Computed values

According to PBEsol+SOC, tetragonal Rb₂MnBr₄ (I4/mmm) (remark: not the ground state) has a total magnetic moment of 5.00 μB per formula unit.
According to DFT-r2SCAN, LaMn2Ni3 (P6/mmm) (remark: the magnetic order is undecided) has a total magnetic moment of 8.65 μB per formula unit.
According to r²SCAN+rVV10, Fr2GeF6 (Fm-3m) has a total magnetic moment of 0.00 μB per formula unit.
According to DFT-r2SCAN, L21 Co₂VGa has a total magnetic moment of 2.0 μB per formula unit.
According to DFT-r2SCAN, spinel trinickel tetrasulfide has a total magnetic moment of 0.25 μB per formula unit.
At the r²SCAN+rVV10 level, orthorhombic Bi₃O₃(OH)S (Cmc2₁) shows a total magnetic moment of 0.00 μB per formula unit.
According to AM05, hexagonal Ce₃Ga₃Ge₂O₁₀S₃ (P6̄2c) has a total magnetic moment of 3.00 μB per formula unit.
According to DFT-r2SCAN, triclinic In₂Ti₃TeO₁₂ (P1) has a total magnetic moment of 0.00 μB per formula unit.
At the AM05+SOC level, Fe2BC (Amm2) (remark: another spin order may be lower) shows a total magnetic moment of 3.89 μB per formula unit.
According to DFT-r2SCAN, hexagonal MgRuO₂(OH)₂ (P6₃/m) has a total magnetic moment of 0.00 μB per formula unit.
At the r²SCAN+rVV10 level, monoclinic Cs₂PaCl₂F₄ (C2/m) shows a total magnetic moment of 1.00 μB per formula unit.
According to DFT-r2SCAN, orthorhombic LuS₂ (Immm) has a total magnetic moment of 0.00 μB per formula unit.
At the DFT-r2SCAN level, monoclinic CrTiVTe₄ (Cm) shows a total magnetic moment of 7.0 μB per formula unit.
According to DFT-r2SCAN, monoclinic CsKTcO₄ (P2₁/m) has a total magnetic moment of 1.00 μB per formula unit.
At the DFT-r2SCAN level, hexagonal potassium tetratungstate (P6) shows a total magnetic moment of 0.00 μB per formula unit.
According to DFT-r2SCAN, tetragonal Fe₆Zn₂C (P4/mmm) has a total magnetic moment of 14.78 μB per formula unit.
At the r²SCAN+U level, monoclinic K₃PuV₂O₈ (C2/m) shows a total magnetic moment of 5.00 μB per formula unit.
At the DFT-r2SCAN level, trigonal Y₆MgSi₂S₁₄ (P3) shows a total magnetic moment of 0.00 μB per formula unit.
At the r²SCAN+rVV10 level, monoclinic Tl₅O₂I (P2₁/m) shows a total magnetic moment of 0.00 μB per formula unit.
At the DFT-r2SCAN level, DyIrSi2 (Cmcm) (remark: 4f moments left out) shows a total magnetic moment of 0.00 μB per formula unit.
According to PW91, PbFe2ZrO6 (R3) has a total magnetic moment of 0.00 μB per formula unit.
At the DFT-r2SCAN level, monoclinic Li₄Zr₉N₁₂ (C2/m) shows a total magnetic moment of 0.00 μB per formula unit.
At the DFT-r2SCAN level, NiAs-type vanadium phosphide (P6₃/mmc) shows a total magnetic moment of 0.00 μB per formula unit.
According to DFT-PBEsol, AuFeClBr3 (P1) has a total magnetic moment of 0.00 μB per formula unit.
At the DFT-PBE level, tetragonal BaCr₂As₂ (I4/mmm) shows a total magnetic moment of 0.00 μB per formula unit.
According to DFT-r2SCAN, KNa2PtO2 (Pnnm) has a total magnetic moment of 0.00 μB per formula unit.
According to r²SCAN+rVV10, NiAs-type chromium monotelluride has a total magnetic moment of 4.0 μB per formula unit.
According to DFT-HSE06, LaBeGeH (P3m1) has a total magnetic moment of 0.00 μB per formula unit.
At the DFT-r2SCAN level, hexagonal Er₃NiAl₃Si₂ (P6̄2m) (remark: 4f moments left out) shows a total magnetic moment of 0.00 μB per formula unit.
According to DFT-PBE, rhombohedral Be₂NH (R3̄m) has a total magnetic moment of 0.00 μB per formula unit.
At the DFT-r2SCAN level, YPd4 (Imma) shows a total magnetic moment of 0.00 μB per formula unit.
At the DFT-r2SCAN level, monoclinic ScHfTi₂N₅ (Cm) shows a total magnetic moment of 0.00 μB per formula unit.